Calculated properties

| compound | space group | case | method | remark | result | experiment |
|---|---|---|---|---|---|---|
| AlSb | F-43m | (110) surface, ending in AlSb over AlSb, from the bulk band edges | HSE06 | - | surface electron affinity χ 3.45 eV | surface electron affinity 3.65 eV (single crystal, (110) face, photoelectric threshold minus gap) |
| YVO3 | C2/c | - | r2SCAN+U and HSE06 | - | low-frequency dielectric constant 17.6 | - |
| BaCu2In | R-3m | - | HSE06 | - | ΔEf -0.22 eV/atom | - |
| Cs3VOF5 | I4mm | - | r2SCAN+U | - | n(F 2p) per atom summed over filled states 5.7; barycentre of the filled part of the F 2p band referenced to the valence band edge Ev -4.02 eV | - |
| TiCo2NiSi5 | P3m1 | Mn-on-Ti substitution (MnTi), 1 out of 4 | MS-PBEl | doubtful: it includes the strain energy of another functional's geometry | substitution energy E_sub 0.98 eV | - |
| Pd (111)/zircon-structured HfSiO4 (101) | - | - | r2SCAN+rVV10 with HSE06 band edges | - | electron injection barrier 4.56 eV | - |
| Sr3Zn8Ga3 | C2/m | - | r2SCAN | - | interband part of Im ε(ω) at a photon energy of 0.5 eV 73; interband part of Im ε(ω) at a photon energy of 0.75 eV 56; interband part of Im ε(ω) at a photon energy of 1 eV 41; interband part of Im ε(ω) at a photon energy of 1.25 eV 38; interband part of Im ε(ω) at a photon energy of 1.5 eV 38; interband part of Im ε(ω) at a photon energy of 2 eV 24 | - |
| MnNi2Zn | R-3m | - | PBEsol | not the ground state | electronic density of states near the Fermi level (within about 0.4 eV) 0.691 states/eV per atom; largest on-site spin moment 3.310 Bohr magnetons | - |
| tribarium tungstate | R-3 | - | HSE06 | - | high-frequency dielectric constant 3.63; refractive index 1.90; Δn 0.040; sub-bandgap reflectance 0.097; electronic polarizability αe 20.6 Å³ per formula unit | - |
| Ca3AgAl3Sn2 | P-62m | - | PET-OMAD-S (machine-learned potential) | - | bulk modulus B0 53 GPa | - |
| ordered Hg0.6Zn0.4Te | I-4m2 | - | Stillinger-Weber (force field) | without LO-TO splitting | highest optical phonon frequency at Γ 258 cm-1 | - |
| YThPd6 | P4/mmm | - | r2SCAN | - | bare plasma frequency ωpl 4.00 eV; square root of the mean-square Fermi velocity 8.77 ×10⁵ m/s; resistivity–mean free path product (ρλ) 27.9 ×10⁻¹⁶ Ω m²; smallest intraband plasma frequency 3.54 eV; ħω_p (max) 4.20 eV; ρ × λ (best axis) 24.5 ×10⁻¹⁶ Ω m² | - |